DFT (PBEsol) predicts that Al$_4$Ga$_2$Sb$_3$As$_3$ [P3m1, No. 156] has a single-crystal elastic constant C33 of 128.6 GPa, a single-crystal elastic constant C44 of 26.49 GPa, a Poisson's ratio from the Hill-averaged bulk and shear moduli of 0.269, an empirical Vickers hardness estimate of 5.003 GPa, a longitudinal wave velocity of the polycrystalline aggregate of 4.835 km s⁻¹ and a speed of sound (shear waves, polycrystal) of 2.717 km s⁻¹.

DFT (PBEsol) predicts that Ba$_3$P$_2$O$_2$S$_6$ [P$\bar{3}$m1, No. 164] has a single-crystal elastic constant C33 of 103.5 GPa, a single-crystal elastic constant C44 of 20.05 GPa, a Poisson's ratio from the Hill-averaged bulk and shear moduli of 0.322, a longitudinal wave velocity of the polycrystalline aggregate of 3.817 km s⁻¹, a speed of sound (shear waves, polycrystal) of 1.956 km s⁻¹ and a Θ$_D$ (elastic) of 227.5 K.

DFT (PBEsol) predicts that GaCuLu [P6$_3$/mmc, No. 194] has a single-crystal elastic constant C33 of 119.8 GPa, a single-crystal elastic constant C44 of 60.59 GPa, a Poisson's ratio from the Hill-averaged bulk and shear moduli of 0.244, a longitudinal wave velocity of the polycrystalline aggregate of 4.252 km s⁻¹, a speed of sound (shear waves, polycrystal) of 2.475 km s⁻¹ and a Θ$_D$ (elastic) of 315.1 K.

rVV10 predicts that SnCaO$_3$ [Pnma, No. 62] has a single-crystal elastic constant C33 of 231 GPa, a single-crystal elastic constant C44 of 67.5 GPa and a single-crystal elastic constant C66 of 85.5 GPa.

DFT (PBEsol) predicts that SnCuNb$_2$ [P4/mmm, No. 123] has a single-crystal elastic constant C33 of 251.8 GPa, a single-crystal elastic constant C44 of 103.2 GPa, a direction-averaged Drude plasma frequency of 5.131 eV, an ab-plane unscreened plasma frequency of 5.339 eV, a c-axis unscreened plasma energy of 4.689 eV and a ρ$_{0λ}$ averaged over transport directions of 12.58 10⁻¹⁶ Ω m².

r²SCAN+rVV10 predicts that InZr$_2$C MAX phase has a single-crystal elastic constant C33 of 239 GPa, a single-crystal elastic constant C44 of 81.4 GPa and a single-crystal elastic constant C66 of 101 GPa.